Simulation summary

Rb2Mg3CdF12 (#166)
functional: r2SCAN
energy separation to the next valence band of the same spin: 0.00 eV
separation of the valence-band edges of the two spin channels: 0.21 eV

MnGeF6 (P21/c)
functional: r2SCAN+U
energy separation to the next valence band of the same spin: 0.13 eV

Os2NBr8 (#12)
functional: r2SCAN+rVV10
energy separation to the next valence band of the same spin: 0.02 eV

RbZn2NpCl8 (#148)
functional: r2SCAN+rVV10
energy separation to the next valence band of the same spin: 0.10 eV
separation of the valence-band edges of the two spin channels: 1.60 eV